Computed values

At the DFT (PBEsol) level, Ti5WMn4 (P4/mmm) shows a volume of the unit cell (10 atoms) of 132.7 Å³. At the r2SCAN+rVV10 level, LiBiO2 (Cc, monoclinic) shows a volume of the unit cell of 223.0 Å³ and a number of formula units Z of 4. According to DFT (r2SCAN), FrAuSe (Cmcm, orthorhombic) has a volume of the unit cell of 464.4 Å³, a number of atoms in the cell of 12 and a volume per atom of 38.70 Å³. According to PET-MAD-S 1.6 (machine-learned potential), FrCs3Br4 (Cmmm) has a volume of the unit cell of 799.6 Å³, a number of formula units Z of 2 and a volume per atom of 49.97 Å³. According to PET-MAD-S 1.6 (machine-learned potential), Pd4CuSi3 (P4/mmm, tetragonal) has a volume of the unit cell of 109.3 Å³ and a number of formula units Z of 1. According to PET-OMAD-S (machine-learned potential), Ta2NbV3Ge4 (Amm2, orthorhombic) has a volume of the unit cell (Z = 2) of 299.9 Å³ and a volume per atom of 15.00 Å³. At the DFT (PBEsol) level, rock-salt TiC (Fm-3m) shows a volume of the unit cell (Z = 4) of 79.21 Å³. At the MACE-MPA-0 (machine-learned potential) level, Pd2AuSn2 (C2/m) shows a volume of the unit cell of 203.9 Å³ and a number of atoms in the cell of 10. At the DFT (r2SCAN) level, Pb3(BO3)2 (C2/m, monoclinic) shows a volume of the unit cell of 337.5 Å³, a number of formula units Z of 2 and a volume per atom of 15.34 Å³. According to DFT (r2SCAN), ScRuCo2C (P4/mmm, tetragonal) has a volume of the unit cell of 59.23 Å³ and a number of formula units Z of 1. At the r2SCAN+rVV10 level, W3Te2S15 (P1, triclinic) shows a volume of the unit cell of 497.8 Å³ and a number of atoms in the cell of 20. According to DFT (r2SCAN), Zr2GaC MAX phase has a volume of the unit cell (8 atoms) of 136.2 Å³.